DFT results

| compound | space group | method | cell volume [Å³] | number of formula units Z |
|---|---|---|---|---|
| orthorhombic MnCrO3 | Pna2_1 | r²SCAN+U | 194.2 | 4 |